First-principles data

La$_5$Tl$_2$ (I4/mmm) by GGA-PBE -> ΔH$_f$ -0.25 eV atom⁻¹
MoMnGe (F-43m) by r²SCAN -> average volume per atom 15.5 A^3/atom
CsAgMg$_2$Te$_3$ (Ama2) by r2SCAN+rVV10 -> magnetization M 0.00 Bohr magnetons per atom
ordered Cs$_{0.75}$K$_{0.25}$Cl (Pm-3m) by PET-OMAD-S (machine-learned potential) -> average volume per atom 39.0 A^3/atom